r2SCANh run on K3Na2LiTeO6 (Cc, #9) finished: total magnetic moment = 0.00 μB/formula unit
r2SCAN+rVV10 run on Cs2MgHgF6 (P4/mmm, #123) finished: total magnetic moment = 0.00 μB/formula unit
HSEsol run on HgCdOSe (Pca21, #29) finished: total magnetic moment = 0.00 μB/formula unit
r2SCAN run on CrTe2 (chromium ditelluride) (Pnnm, #58) (remark: not the ground state) finished: total magnetic moment = 0.00 μB/formula unit